At the r2SCAN+rVV10 level, Se2Zr (space group P6_3mc) (at a temperature of 300 K) shows an isochoric heat capacity of 1.52 MJ/(m³ K).